DFT results

DFT-r2SCAN predicts that SmPd2Ga2 (space group I4/mmm) (remark: other calculations of this phase find no net moment) has a net moment per formula unit of 5.95 μB. r²SCAN+rVV10 predicts that BiCl6CuTl (space group C2) has a magnetic moment of 0.00 μB/formula unit. DFT-PBEsol predicts that FeNi3Pt4 (space group P4/mmm) (remark: another spin order may be lower) has a total magnetic moment of 6.20 μB per formula unit. DFT-HSE06 gives Li2NiGeO4 (space group C2/m) a magnetic moment of 0.00 μB per formula unit.